Crystal  Symmetry  Method  Electrons per atom (filled shells, Ti 3d)  Band centre from the Fermi level (filled shells, Ti 3d) [eV]  Electrons per atom (filled shells, Nb 4d)  Band centre from the Fermi level (filled shells, Nb 4d) [eV]  Electrons per atom (filled shells, Mn 3d)  Band centre from the Fermi level (filled shells, Mn 3d) [eV]
TiNbMn  Imma  r2SCAN  2.8  -1.26  4.5  -2.13  5.8  -2.09